beta-HgS [F-43m]
functional: r2SCAN+D3(BJ)
E − E(P3221): 34.19 meV/atom